Simulation summary

Calculations on Sc2MoC2 [C2/c] with r2SCAN yield an ε2^inter(3 eV) of 11 and an ε2^inter(5 eV) of 9.6.